Calculated properties

AgHgS (C2/m) was studied in r²SCAN+rVV10, where its hull distance equals 24 meV/atom, its E_coh equals 2.47 eV atom⁻¹, its theoretical density equals 8.18 g/cm^3 and its formation enthalpy with spin-orbit coupling equals -0.140 eV atom⁻¹.